Calculations on tetragonal In4SiSb2Te (I-42m) with r²SCAN+rVV10 yield a density of 5.38 g/cm³, an energy above competing phases of 45 meV/atom and a cohesive energy of 3.09 eV/atom.

With r²SCAN+rVV10, we obtain for PtSeBr2 (P-1) an electron mass (at 17° from [11−1]) of 0.31 m_e, an electron mass (at 32° from [1−11]) of 0.82 m_e and an electron mass (at 9° from [011]) of 4.7 m_e.